{"formula": "VO(PO4)", "sg": "P4/n", "case": "electrons", "xc": "r2SCAN + spin-orbit coupling", "thermoelectric power (TEP) at 900 K with doping of 1e+18 per cubic centimetre [μV/K]": -827, "thermoelectric power (TEP) at 900 K with doping of 1e+19 per cubic centimetre [μV/K]": -629, "thermoelectric power (TEP) at 900 K with doping of 1e+20 per cubic centimetre [μV/K]": -430, "thermoelectric power (TEP) at 900 K with doping of 1e+21 per cubic centimetre [μV/K]": -233}
{"formula": "LiYGa4", "sg": "P-6m2", "case": "electrons", "xc": "r2SCAN + spin-orbit coupling", "remark": "The undoped crystal's own electrons and holes change the coefficient by 10 μV/K or more up to 10²⁰ per cm³ at 300 K, up to 10²¹ at 600 K and up to 10²¹ at 900 K, and the second set's often at heavier doping and lower temperature too. Those values hang on the overlap, and on giving electrons and holes the same relaxation time. r2SCAN can close a real gap. HSE06 gives these bands no gap", "thermoelectric power (TEP) at 900 K with doping of 1e+18 per cubic centimetre [μV/K]": -34, "thermoelectric power (TEP) at 900 K with doping of 1e+19 per cubic centimetre [μV/K]": -35, "thermoelectric power (TEP) at 900 K with doping of 1e+20 per cubic centimetre [μV/K]": -42, "thermoelectric power (TEP) at 900 K with doping of 1e+21 per cubic centimetre [μV/K]": -71}
{"formula": "CdZnTe2 (cadmium zinc telluride)", "sg": "Cm, monoclinic", "case": "positive charge carriers (holes)", "xc": "r2SCAN + spin-orbit coupling", "thermoelectric power (TEP) at 900 K with doping of 1e+18 per cubic centimetre [μV/K]": 616, "thermoelectric power (TEP) at 900 K with doping of 1e+19 per cubic centimetre [μV/K]": 420, "thermoelectric power (TEP) at 900 K with doping of 1e+20 per cubic centimetre [μV/K]": 231, "thermoelectric power (TEP) at 900 K with doping of 1e+21 per cubic centimetre [μV/K]": 85}
{"formula": "Sr2BiV3O11", "sg": "P-1", "case": "holes", "xc": "HSE06 + spin-orbit coupling", "remark": "The holes are so heavy that they may hop rather than move in bands, which the calculation assumes", "thermoelectric power (TEP) at 900 K with doping of 1e+18 per cubic centimetre [μV/K]": 737, "thermoelectric power (TEP) at 900 K with doping of 1e+19 per cubic centimetre [μV/K]": 539, "thermoelectric power (TEP) at 900 K with doping of 1e+20 per cubic centimetre [μV/K]": 339, "thermoelectric power (TEP) at 900 K with doping of 1e+21 per cubic centimetre [μV/K]": 133}
{"formula": "BaYCuS3", "sg": "Cmcm", "case": "electrons", "xc": "r2SCAN + spin-orbit coupling", "thermoelectric power (TEP) at 900 K with doping of 1e+18 per cubic centimetre [μV/K]": -584, "thermoelectric power (TEP) at 900 K with doping of 1e+19 per cubic centimetre [μV/K]": -387, "thermoelectric power (TEP) at 900 K with doping of 1e+20 per cubic centimetre [μV/K]": -198, "thermoelectric power (TEP) at 900 K with doping of 1e+21 per cubic centimetre [μV/K]": -62}
{"formula": "Cu2HgS3SnTe", "sg": "Cm, monoclinic", "case": "free carriers (electrons)", "xc": "r2SCAN + spin-orbit coupling", "remark": "The undoped crystal's own electrons and holes change the coefficient by 10 μV/K or more up to 10¹⁸ per cm³ at 300 K, up to 10¹⁹ at 600 K and up to 10²⁰ at 900 K, and the second set's often at heavier doping and lower temperature too. Those values hang on the gap, and on giving electrons and holes the same relaxation time. r2SCAN usually makes a gap too narrow. HSE06 gives these bands a gap of 0.51 eV", "thermoelectric power (TEP) at 900 K with doping of 1e+18 per cubic centimetre [μV/K]": -68, "thermoelectric power (TEP) at 900 K with doping of 1e+19 per cubic centimetre [μV/K]": -82, "thermoelectric power (TEP) at 900 K with doping of 1e+20 per cubic centimetre [μV/K]": -116}
{"formula": "KSr4(BO3)3", "sg": "Ama2", "case": "electrons", "xc": "HSE06 + spin-orbit coupling", "thermoelectric power (TEP) at 900 K with doping of 1e+18 per cubic centimetre [μV/K]": -548, "thermoelectric power (TEP) at 900 K with doping of 1e+19 per cubic centimetre [μV/K]": -351, "thermoelectric power (TEP) at 900 K with doping of 1e+20 per cubic centimetre [μV/K]": -167}
{"formula": "CrB-type BV", "case": "positive charge carriers (holes)", "xc": "HSE06 + spin-orbit coupling", "thermoelectric power (TEP) at 900 K with doping of 1e+18 per cubic centimetre [μV/K]": -40, "thermoelectric power (TEP) at 900 K with doping of 1e+19 per cubic centimetre [μV/K]": -40, "thermoelectric power (TEP) at 900 K with doping of 1e+20 per cubic centimetre [μV/K]": -40, "thermoelectric power (TEP) at 900 K with doping of 1e+21 per cubic centimetre [μV/K]": -39}
{"formula": "CdP2 (cadmium phosphide)", "sg": "I4_122, tetragonal", "case": "positive charge carriers (holes)", "xc": "r2SCAN + spin-orbit coupling", "remark": "The undoped crystal's own electrons and holes change the coefficient by 10 μV/K or more up to 10¹⁸ per cm³ at 900 K, and the second set's often at heavier doping and lower temperature too. Those values hang on the gap, and on giving electrons and holes the same relaxation time. r2SCAN usually makes a gap too narrow. HSE06 gives these bands a gap of 1.36 eV", "thermoelectric power (TEP) at 900 K with doping of 1e+18 per cubic centimetre [μV/K]": 589, "thermoelectric power (TEP) at 900 K with doping of 1e+19 per cubic centimetre [μV/K]": 440, "thermoelectric power (TEP) at 900 K with doping of 1e+20 per cubic centimetre [μV/K]": 247, "thermoelectric power (TEP) at 900 K with doping of 1e+21 per cubic centimetre [μV/K]": 89}
{"formula": "Li8N2Se", "sg": "I4_1md, tetragonal", "case": "positive charge carriers (holes)", "xc": "r2SCAN + spin-orbit coupling", "remark": "The holes are so heavy that they may hop rather than move in bands, which the calculation assumes", "thermoelectric power (TEP) at 900 K with doping of 1e+18 per cubic centimetre [μV/K]": 864, "thermoelectric power (TEP) at 900 K with doping of 1e+19 per cubic centimetre [μV/K]": 666, "thermoelectric power (TEP) at 900 K with doping of 1e+20 per cubic centimetre [μV/K]": 468, "thermoelectric power (TEP) at 900 K with doping of 1e+21 per cubic centimetre [μV/K]": 266}
{"formula": "BaBiNO5", "sg": "Cm, monoclinic", "case": "free carriers (electrons)", "xc": "r2SCAN + spin-orbit coupling", "thermoelectric power (TEP) at 900 K with doping of 1e+18 per cubic centimetre [μV/K]": -754, "thermoelectric power (TEP) at 900 K with doping of 1e+19 per cubic centimetre [μV/K]": -556, "thermoelectric power (TEP) at 900 K with doping of 1e+20 per cubic centimetre [μV/K]": -357, "thermoelectric power (TEP) at 900 K with doping of 1e+21 per cubic centimetre [μV/K]": -155}
{"formula": "3R β-CuSCN", "sg": "R3m", "case": "electrons", "xc": "HSE06 + spin-orbit coupling", "thermoelectric power (TEP) at 900 K with doping of 1e+18 per cubic centimetre [μV/K]": -820, "thermoelectric power (TEP) at 900 K with doping of 1e+19 per cubic centimetre [μV/K]": -621, "thermoelectric power (TEP) at 900 K with doping of 1e+20 per cubic centimetre [μV/K]": -423, "thermoelectric power (TEP) at 900 K with doping of 1e+21 per cubic centimetre [μV/K]": -227}
{"formula": "GeIn4Sb2Te", "sg": "I-42m, tetragonal", "case": "positive charge carriers (holes)", "xc": "r2SCAN + spin-orbit coupling", "remark": "The undoped crystal's own electrons and holes change the coefficient by 10 μV/K or more up to 10¹⁹ per cm³ at 300 K, up to 10¹⁹ at 600 K and up to 10¹⁹ at 900 K, and the second set's often at heavier doping and lower temperature too. Those values, of which some even have their sign reversed, hang on the gap, and on giving electrons and holes the same relaxation time. r2SCAN usually makes a gap too narrow. HSE06 gives these bands a gap of 0.22 eV", "thermoelectric power (TEP) at 900 K with doping of 1e+18 per cubic centimetre [μV/K]": -57, "thermoelectric power (TEP) at 900 K with doping of 1e+19 per cubic centimetre [μV/K]": 84, "thermoelectric power (TEP) at 900 K with doping of 1e+20 per cubic centimetre [μV/K]": 198, "thermoelectric power (TEP) at 900 K with doping of 1e+21 per cubic centimetre [μV/K]": 88}
{"formula": "YCuS2 (yttrium copper sulfide)", "sg": "P2_12_12_1, orthorhombic", "case": "positive charge carriers (holes)", "xc": "HSE06 + spin-orbit coupling", "thermoelectric power (TEP) at 900 K with doping of 1e+18 per cubic centimetre [μV/K]": 737, "thermoelectric power (TEP) at 900 K with doping of 1e+19 per cubic centimetre [μV/K]": 539, "thermoelectric power (TEP) at 900 K with doping of 1e+20 per cubic centimetre [μV/K]": 344, "thermoelectric power (TEP) at 900 K with doping of 1e+21 per cubic centimetre [μV/K]": 166}
{"formula": "SrAgBi intermetallic", "sg": "P6_3/mmc, hexagonal", "case": "positive charge carriers (holes)", "xc": "r2SCAN + spin-orbit coupling", "remark": "The undoped crystal's own electrons and holes change the coefficient by 10 μV/K or more up to 10¹⁹ per cm³ at 300 K, up to 10²⁰ at 600 K and up to 10²⁰ at 900 K, and the second set's often at heavier doping and lower temperature too. Those values, of which some even have their sign reversed, hang on the overlap, and on giving electrons and holes the same relaxation time. r2SCAN can close a real gap", "thermoelectric power (TEP) at 900 K with doping of 1e+18 per cubic centimetre [μV/K]": -79, "thermoelectric power (TEP) at 900 K with doping of 1e+19 per cubic centimetre [μV/K]": -71, "thermoelectric power (TEP) at 900 K with doping of 1e+20 per cubic centimetre [μV/K]": 12}
{"formula": "HgBeS2 (mercury beryllium sulfide)", "sg": "I-42d, tetragonal", "case": "positive charge carriers (holes)", "xc": "r2SCAN + spin-orbit coupling", "thermoelectric power (TEP) at 900 K with doping of 1e+18 per cubic centimetre [μV/K]": 757, "thermoelectric power (TEP) at 900 K with doping of 1e+19 per cubic centimetre [μV/K]": 559, "thermoelectric power (TEP) at 900 K with doping of 1e+20 per cubic centimetre [μV/K]": 364, "thermoelectric power (TEP) at 900 K with doping of 1e+21 per cubic centimetre [μV/K]": 183}